With r²SCAN+rVV10, we obtain for As26Se46Te28 glass (remark: a learned potential made the glass) a density (d) of 4.862 g cm⁻³, a modulus of elasticity in tension of 16.114 GPa, an average CN of 2.330, a bond length (mean) of 2.529 angstrom and an energy of formation from the elements of 0.028 eV per atom.
With r²SCAN+rVV10, we obtain for Hf2N2O (P1, #1) a theoretical density of 10.56 g cm⁻³, an energy relative to competing phases of -6 meV per atom and an E_coh of 7.69 eV per atom.